{"compound": "Au3Sr6Zn", "space_group": "P2_1/m, #11", "method": "DFT (r2SCAN)", "zz component of the Zn electric-field-gradient tensor in its principal axis system [×10²¹ V/m²]": -1.35, "EFG asymmetry parameter η at the Zn site": 0.09, "unsigned quadrupole coupling constant (QCC) of Zn [MHz]": 3.97, "highest zero-field quadrupole resonance frequency of the Zn nuclei [MHz]": 1.19}
{"compound": "GdPaRu2", "space_group": "P4/mmm", "method": "DFT (r2SCAN)", "zz component of the Gd electric-field-gradient tensor in its principal axis system [×10²¹ V/m²]": -1.49, "EFG asymmetry parameter η at the Gd site": 0.00, "unsigned quadrupole coupling constant (QCC) of Gd [MHz]": 45.7, "highest zero-field quadrupole resonance frequency of the Gd nuclei [MHz]": 22.9, "zz component of the Ru electric-field-gradient tensor in its principal axis system [×10²¹ V/m²]": -1.69, "EFG asymmetry parameter η at the Ru site": 0.00}